DFT-r2SCAN predicts that the neutral point defect O_i in ScHf2Pt9 (space group P4/mmm) (24-atom cell) has a DOS within ~0.4 eV of E_F of 0.418 states/eV per atom.
DFT-r2SCAN predicts that YAuAl (space group Pnma) has a DOS within ~0.4 eV of E_F of 0.475 states/eV per atom.